{"formula": "Sr2Ca6Ir", "sg": "Fm-3m", "case": "Zr substituting for Ca, 1 in 24", "xc": "r²SCAN+SOC", "remark": "doubtful: it includes the strain energy of another functional's geometry", "substitution energy E_sub [eV]": 1.06}
{"formula": "magnesium cadmium zinc oxide MgCdZn2O4", "sg": "Pmm2, #25", "case": "Al-on-Zn substitution (Al(Zn)), 1 in every 8 substituted", "xc": "WC", "remark": "doubtful: it includes the strain energy of another functional's geometry", "substitution energy E_sub [eV]": -3.44}
{"formula": "GeSe2", "sg": "C2/m", "case": "Bi substituting for Se, 1 in 24", "xc": "rVV10", "substitution energy E_sub [eV]": 0.84}
{"formula": "BaZrAs2O8", "sg": "P-3, #147", "case": "Sb-on-As substitution (Sb(As)), 1 in every 6 substituted", "xc": "r²SCAN", "remark": "doubtful", "substitution energy E_sub [eV]": 1.17}